Calculated properties

According to PBEsol+DMFT, V2S (P4/nmm) has an electronic heat capacity coefficient of 6.405 mJ/(mol K²).
At the r2SCAN meta-GGA level, YMg2Ga4 (C2/c) shows a formation energy relative to the convex hull of 42 meV atom⁻¹, a crystal binding energy relative to isolated atoms of 3.09 eV atom⁻¹, a D(EF) of 0.41 per eV per atom, a Sommerfeld constant without mass enhancement of 6.72 mJ/(mol K²) and a ρ of 4.95 g/cm^3.